{"formula": "cesium sulfide", "sg": "No. 225", "xc": "G0W0@r2SCAN (with r2SCAN's spin-orbit coupling added)", "computed direct QP gap (G₀W₀+SOC) [eV]": 4.23, "computed difference between the direct and fundamental band gaps (G0W0+SOC) [eV]": 0.63}